DFT (PBEsol) predicts that AlNaTe2 in #115 has a volume of the unit cell (Z = 1) of 135.1 Å³. DFT (PBEsol) predicts that tetragonal TlInSe2 in I4/mcm has a volume of the unit cell of 434.8 Å³ and a number of formula units Z of 4. HSE06 hybrid DFT gives ordered Ga0.5Al0.5Bi in #160 a volume of the unit cell (hexagonal axes, 12 atoms) of 385.1 Å³ and a volume per atom of 32.09 Å³. PET-OMat-S (machine-learned potential) gives Ga2Ni4GdLa in #187 a volume of the unit cell (Z = 1) of 141.1 Å³. rev-vdW-DF2 gives Sc3Te2Se in P-3m1 a volume of the unit cell (Z = 1) of 140.5 Å³ and a volume per atom of 23.42 Å³. PET-OMat-S (machine-learned potential) gives Zn3Ni3Sc6BC2 in #12 a volume of the unit cell of 469.6 Å³ and a number of atoms in the cell of 30. HSE03 gives NbVO5 in Ama2 a volume of the unit cell (28 atoms) of 562.8 Å³ and a volume per atom of 20.10 Å³. r2SCAN meta-GGA gives Ti2CaO5 in #59 a volume of the unit cell of 205.1 Å³, a number of formula units Z of 2 and a volume per atom of 12.82 Å³. PBEsol+D3 predicts that CsK2SbO4 in #82 has a volume of the unit cell of 345.2 Å³ and a number of formula units Z of 2. r2SCAN meta-GGA predicts that Ni4Mg6Li29 in #139 has a volume of the unit cell (Z = 2) of 1485 Å³. r2SCAN meta-GGA gives CuCr5S8 in F-43m a volume of the unit cell of 985.0 Å³ and a number of atoms in the cell of 56. HSE06 hybrid DFT predicts that V3HfSi2C6 in #156 has a volume of the unit cell of 139.4 Å³ and a number of atoms in the cell of 12.